Crystal, Space group, Functional, Energy of formation [eV/atom]
Ca3Cd2Cu2As4, P-3m1, DFT (PBEsol), -0.71